Crystal  Symmetry  System  Method  Remark  Surface energy [J/m^2]
MoN2 (211) surface  I-42d  -  r2SCAN+rVV10  may be polar  1.10
ThB2C (11-23) surface  R-3m  -  r2SCAN+rVV10  -  2.04
AcS  Fm-3m  (100) surface  DFT-PBE  -  0.54
NiPtGeSi (110) surface  P4mm  d_slab = 9.4 Å  DFT-r2SCAN  doubtful: it includes the strain energy of another functional's geometry  0.69
monoclinic In2Ge2O7 (110) surface  -  d_slab = 5.2 Å  DFT (LDA)  doubtful: it includes the strain energy of another functional's geometry  1.25
NiBa2P (110) surface  Cmcm  different cut, spin-unpolarized  DFT-r2SCAN  perhaps lowered by a distortion  0.25
PdLaSb (10-12) surface  P6_3mc  -  r2SCAN+rVV10  -  1.05
PbZnPdRu (110) surface  P4mm  d_slab = 11.4 Å  rev-vdW-DF2  doubtful: it includes the strain energy of another functional's geometry  0.88
NiTaSi (110) surface  F-43m  d_slab = 4.0 Å  WC  doubtful: it includes the strain energy of another functional's geometry  2.47
AuIrBa2 (100) surface  Fm-3m  a different cut  DFT-PBE  -  1.08
La2Sb (110) surface  Pnnm  -  DFT-PBE  -  0.40
ReMo2Nb (112) surface  Immm  -  r2SCAN+rVV10  -  3.30
C4Si (10-11) surface  R-3m  d_slab = 4.8 Å  PET-OMAD-S (machine-learned potential)  -  1.81
TiAl3-type Pd3Ta (100) surface  -  d_slab = 7.9 Å  PET-MAD-S 1.6 (machine-learned potential)  -  2.18
orthorhombic MgSiN2 (100) surface  -  d_slab = 13.2 Å  PBEsol+D3  doubtful: it includes the strain energy of another functional's geometry  2.46
Os3W2TiN2 (01-11) surface  P-3m1  -  DFT-r2SCAN  -  3.06